Computed values

Within r2SCAN+rVV10 shifted to the HSE06 gap, Pb₂TcBr₈ [No. 12] is found to have a refractive index (589 nm, nearly ⊥ bc plane) of 2.41, an index of refraction along b at a wavelength of 589 nm of 2.59 and a refractive index at 589 nm at 3° to the c axis of 3.21. thallium metaphosphate [No. 114] was studied in r2SCAN shifted to the HSE06 gap, where its ordinary index no at 589 nm (E ⊥ c) equals 1.87 and its refractive index along the c axis at 589 nm equals 1.88. Within r2SCAN+U shifted to the HSE06 gap, KCo₂ScF₈ [No. 12] is found to have an index of refraction at 10° to the a-axis for a wavelength of 589 nm of 1.47, an index of refraction along b at a wavelength of 589 nm of 1.48 and a RI at 589 nm (close to the ab-plane normal) of 1.49. Within r2SCAN shifted to the HSE06 gap, Li2EuScF8 [I-4] is found to have an ordinary index no at 589 nm (E ⊥ c) of 1.47 and a refractive index along the c axis at 589 nm of 1.48. C16H12N2O4S [P-1] was studied in r2SCAN+rVV10 shifted to the HSE06 gap, where its index of refraction at 52° to the a-axis for a wavelength of 589 nm equals 1.54, its index of refraction at 40° to the a-axis for a wavelength of 589 nm equals 2.07 and its refractive index at 589 nm at 26° to the c axis equals 2.27. NiTa2F12 [P-1] was studied in r2SCAN+U+rVV10 shifted to the HSE06 gap, where its refractive index at 589 nm at 35° to the c axis equals 1.58, its principal refractive index at 589 nm (51° from b) equals 1.60 and its index of refraction at 34° to the a-axis for a wavelength of 589 nm equals 1.60. Within r2SCAN shifted to the HSE06 gap, Rb₂PaF₇ [No. 15] is found to have a refractive index at 589 nm at 6° to the c axis of 1.54, an index of refraction along b at a wavelength of 589 nm of 1.57 and a refractive index (589 nm, nearly ⊥ bc plane) of 1.58. C9H10N4S2 [P-1] was studied in r2SCAN+rVV10 shifted to the HSE06 gap, where its index of refraction at 34° to the a-axis for a wavelength of 589 nm equals 1.77, its principal refractive index at 589 nm (55° from b) equals 1.87 and its principal refractive index at 589 nm (35° from b) equals 1.97. ScPoBr [No. 59] was studied in r2SCAN shifted to the HSE06 gap with spin–orbit coupling, where its index of refraction along a at a wavelength of 589 nm equals 3.16, its index of refraction along b at a wavelength of 589 nm equals 4.27 and its refractive index along the c axis at 589 nm equals 2.90. Within r2SCAN+U shifted to the HSE06 gap, Sr2Mn(BO3)2 [C2/m] is found to have a refractive index at 589 nm at 13° to the c axis of 1.74, an index of refraction along b at a wavelength of 589 nm of 1.79 and an index of refraction at 16° to the a-axis for a wavelength of 589 nm of 1.81. ordered Ba₀.₅Ca₀.₅F₂ [No. 123] was studied in r2SCAN shifted to the HSE06 gap, where its ordinary index no at 589 nm (E ⊥ c) equals 1.50 and its refractive index along the c axis at 589 nm equals 1.51. Within r2SCAN shifted to the HSE06 gap with spin–orbit coupling, K₃Ac₂BiSe₆ [No. 12] is found to have a refractive index at 589 nm normal to the ab plane of 2.56, an index of refraction along b at a wavelength of 589 nm of 2.80 and an index of refraction along a at a wavelength of 589 nm of 2.81. Within r2SCAN+U shifted to the HSE06 gap, Ba2CoTaO6 [Immm] is found to have an index of refraction along a at a wavelength of 589 nm of 2.52, an index of refraction along b at a wavelength of 589 nm of 2.47 and a refractive index along the c axis at 589 nm of 2.46. Ba3SnP3 [P21/c] was studied in r2SCAN+rVV10 shifted to the HSE06 gap, where its index of refraction at 37° to the a-axis for a wavelength of 589 nm equals 2.58, its index of refraction along b at a wavelength of 589 nm equals 3.58 and its refractive index at 589 nm at 13° to the c axis equals 3.87. La₂OSeCl₂ [No. 26] was studied in r2SCAN shifted to the HSE06 gap, where its index of refraction along a at a wavelength of 589 nm equals 2.27, its index of refraction along b at a wavelength of 589 nm equals 2.22 and its refractive index along the c axis at 589 nm equals 2.35. Within r2SCAN shifted to the HSE06 gap, Zr₃O₃N₂ [No. 63] is found to have an index of refraction along a at a wavelength of 589 nm of 2.43, an index of refraction along b at a wavelength of 589 nm of 2.24 and a refractive index along the c axis at 589 nm of 2.29. Within r2SCAN+rVV10 shifted to the HSE06 gap, InSbSe [No. 6] is found to have an index of refraction along a at a wavelength of 589 nm of 3.17, an index of refraction along b at a wavelength of 589 nm of 3.53 and a refractive index at 589 nm normal to the ab plane of 3.57. Within r2SCAN+U shifted to the HSE06 gap, Rb₂Ni₃PdF₁₂ [No. 166] is found to have an ordinary index no at 589 nm (E ⊥ c) of 1.84 and a refractive index along the c axis at 589 nm of 1.92. Within r2SCAN+rVV10 shifted to the HSE06 gap, C₄H₉N [No. 14] is found to have an index of refraction along b at a wavelength of 589 nm of 1.60, a refractive index along the c axis at 589 nm of 1.60 and a refractive index n at 589 nm for polarisation normal to (100) of 1.61. C₁₅H₁₆AlN₃O [No. 2] was studied in r2SCAN+rVV10 shifted to the HSE06 gap, where its index of refraction at 20° to the a-axis for a wavelength of 589 nm equals 1.57, its RI at 589 nm (⊥ ac plane) equals 1.98 and its refractive index at 589 nm at 12° to the c axis equals 2.29. Mn(C4H4N2)2(SeCN)2 [C2/m] was studied in r2SCAN+rVV10 shifted to the HSE06 gap, where its refractive index at 589 nm at 31° to the c axis equals 1.71, its index of refraction along b at a wavelength of 589 nm equals 1.77 and its index of refraction at 58° to the a-axis for a wavelength of 589 nm equals 2.32. InPaGe₂O₈ [No. 119] was studied in r2SCAN shifted to the HSE06 gap, where its ordinary index no at 589 nm (E ⊥ c) equals 1.99 and its refractive index along the c axis at 589 nm equals 2.06. Within r2SCAN shifted to the HSE06 gap, NaPbTaO₅ [No. 15] is found to have an index of refraction at 3° to the a-axis for a wavelength of 589 nm of 2.15, an index of refraction along b at a wavelength of 589 nm of 2.22 and a RI at 589 nm (close to the ab-plane normal) of 2.30. C24H12B2N4O4 [P-1] was studied in r2SCAN+rVV10 shifted to the HSE06 gap, where its refractive index at 589 nm at 6° to the c axis equals 1.70, its index of refraction at 15° to the a-axis for a wavelength of 589 nm equals 2.05 and its principal refractive index at 589 nm (37° from b) equals 5.02.